Computed values

[AM05] monoclinic Cu₂BiYTe₄ (P2/m, no. 10): volume of the conventional unit cell (Z = 1) = 222.8 Å³
[HSE06] orthorhombic ScBa₂O₃ (Immm, no. 71): volume of the conventional unit cell = 220.4 Å³, number of formula units Z = 2, volume per atom = 18.37 Å³
[r²SCAN] BaNb2V2O11 (R-3m): volume of the conventional unit cell (hexagonal axes) = 755.5 Å³, number of formula units Z = 3
[r²SCAN] rhombohedral silver selenide (Ag₂Se) (R-3, no. 148): volume of the conventional unit cell (hexagonal axes, 54 atoms) = 1540 Å³
[r²SCAN] rhombohedral NbSiC₂ (R3m, no. 160): volume of the conventional unit cell (hexagonal axes, Z = 3) = 147.5 Å³
[r²SCAN] monoclinic Co₅Rh₃ (P2/m, no. 10): volume of the conventional unit cell (8 atoms) = 98.65 Å³
[GGA-PBEsol] CdSnP2 (P-4m2): volume of the conventional unit cell = 99.76 Å³, number of atoms in the cell = 4, volume per atom = 24.94 Å³
[r²SCAN] cubic PtSrBa (F-43m, no. 216): volume of the conventional unit cell = 428.4 Å³, number of formula units Z = 4